{"formula": "monoclinic Cr2Ge3O12", "sg": "P21/c, no. 14", "xc": "r2SCAN+rVV10", "calculated E_gap [eV]": 0.58}
{"formula": "orthorhombic Ba3Al2Si3", "sg": "Cmcm, no. 63", "xc": "r2SCAN", "volume-normalised absorption cross-section of a small spherical particle in water over 400–700 nm [μm²/μm³]": 11, "volume-normalised absorption cross-section of a small spherical particle in water over 700–1350 nm [μm²/μm³]": 3.6}